Ag8Ga (I4/mmm, No. 139) / DFT-r2SCAN / shortest Ag–Ag distance 2.85 angstrom / nearest-neighbour Ag–Ga distance 2.86 angstrom
SnWO4 (tin tungstate) (Ama2, No. 40) / r2SCANh / total magnetic moment per atom 0.0 μB per atom